Calculated properties

[r²SCAN+rVV10] H3NaO6Sn2 [No. 8]: unit cell volume = 254.4 Å³, number of formula units Z = 2
[r²SCAN+rVV10] Fr3PaS4 [Cmmm]: unit cell volume (Z = 2) = 584.5 Å³
[r²SCAN] Al4CoNiRu2 [No. 99]: unit cell volume = 99.68 Å³, number of formula units Z = 1
[EAM (force field)] AgPd2Pt5 [Amm2]: unit cell volume = 241.0 Å³, number of atoms in the cell = 16
[LDA] Ga3Y [No. 221]: unit cell volume = 71.91 Å³, number of atoms in the cell = 4
[HSE06] Sc2SnTe [C2/m]: unit cell volume = 205.1 Å³, number of atoms in the cell = 8
[r²SCAN] C3Ga2Ta4 [No. 164]: unit cell volume (Z = 1) = 120.2 Å³, volume per atom = 13.36 Å³
[PET-OMAD-S (machine-learned potential)] ZnHg3STe3 [Pmm2]: unit cell volume = 241.3 Å³, number of formula units Z = 1
[r²SCAN+rVV10] K2Cd3Ge2S8 [C2]: unit cell volume (Z = 2) = 743.1 Å³, volume per atom = 24.77 Å³
[r²SCAN] CuPtY [No. 62]: unit cell volume (Z = 4) = 223.4 Å³
[r²SCAN+D3(BJ)] In2Ge4O11 [P-1]: unit cell volume (Z = 1) = 265.7 Å³
[r²SCAN] AlNi2Si [No. 123]: unit cell volume (Z = 1) = 45.12 Å³
[r²SCAN+rVV10] BaGa2Mg2N4 [No. 8]: unit cell volume (Z = 2) = 238.7 Å³
[r²SCAN] NbO4Ti [No. 119]: unit cell volume (Z = 2) = 148.8 Å³, volume per atom = 12.40 Å³
[GGA-PBE] Ho2Ni5Re4 [No. 72]: unit cell volume = 664.4 Å³, number of atoms in the cell = 44
[r²SCAN+D3(BJ)] AsAu2O8PSr2 [No. 38]: unit cell volume (Z = 2) = 408.0 Å³
[GGA-PBE] AuCu3-type Pd3Sc: unit cell volume (Z = 1) = 64.41 Å³
[GGA-PBE] WMoO6 [P4mm]: unit cell volume = 115.5 Å³, number of formula units Z = 1
[GGA-PBEsol] In4PoRb4Te3 [No. 8]: unit cell volume (24 atoms) = 936.5 Å³, volume per atom = 39.02 Å³
[r²SCAN] Ta6AlSb [Pm-3]: unit cell volume (8 atoms) = 143.2 Å³, volume per atom = 17.90 Å³
[MACE-MPA-0 (machine-learned potential)] Co2O3S3Y2 [No. 115]: unit cell volume (10 atoms) = 160.7 Å³, volume per atom = 16.07 Å³
[GGA-PBE] rock-salt CNb [No. 225]: unit cell volume (8 atoms) = 91.02 Å³, volume per atom = 11.38 Å³
[CHGNet 0.3.0 (machine-learned potential)] CuO2Sr [No. 63]: unit cell volume = 234.3 Å³, number of atoms in the cell = 16
[r²SCAN+rVV10] LiTl2CmCl6 [No. 2]: unit cell volume = 536.8 Å³, number of atoms in the cell = 20
[GFN1-xTB (tight binding)] zinc-blende AlP [No. 216]: unit cell volume (Z = 4) = 172.0 Å³, volume per atom = 21.50 Å³
[GGA-PBEsol] Ti5MoRh4 [P4/mmm]: unit cell volume (10 atoms) = 146.2 Å³
[r²SCAN] Ba4In2O [No. 141]: unit cell volume = 936.2 Å³, number of atoms in the cell = 28, volume per atom = 33.44 Å³
[r²SCAN+U] F15Hg2Ni3 [No. 1]: unit cell volume (Z = 1) = 248.8 Å³
[LDA] CNNi2 [No. 123]: unit cell volume = 31.69 Å³, number of formula units Z = 1, volume per atom = 7.923 Å³
[r²SCAN] AgO3Te [No. 146]: unit cell volume (hexagonal axes, Z = 6) = 435.0 Å³, volume per atom = 14.50 Å³
[GGA-PBE] RbNd2CuS4 [Cmcm]: unit cell volume = 819.5 Å³, number of formula units Z = 4
[r²SCAN+rVV10] C18H20CuN6O10 [No. 2]: unit cell volume (Z = 1) = 520.3 Å³